Calculations on GaCd2CuSe4 (I-42m) with r²SCAN yield a hole effective mass in the Fröhlich model of 1.1 m_e and a Fröhlich-model mass m* of conduction electrons of 0.080 m_e.
Calculations on Al2MgGeN4 (I-42m) with r²SCAN yield a hole effective mass in the Fröhlich model of 2.7 m_e and a Fröhlich-model mass m* of conduction electrons of 0.35 m_e.